{"compound": "In2Ga2S3Se", "space_group": "Cm", "system": "(100) in-plane biaxial strain of +2%", "method": "r²SCAN+D3(BJ)", "first-shell Ga bond distance (max.) [Å]": 2.620, "lattice strain perpendicular to the (100) planes [%]": -1.302}